Crystal & Space group & Theory & E$_g$^dir − E$_g$ (DD-r2SCANH) [eV] \\
\hline
scandium arsenate & I4$_1$/a & DD-r2SCANH with spin-orbit coupling & 0.24 \\
Ag$_2$TiSe$_3$ & C2/m & DD-r2SCANH with spin-orbit coupling & 0.16 \\
Tl$_2$GaAlTe$_4$ & I$\bar{4}$2m & DD-r2SCANH with spin-orbit coupling & 0.01 \\
Rb$_3$Ca$_2$F$_7$ & P4$_2$/mnm & DD-r2SCANH with spin-orbit coupling & 0.00 \\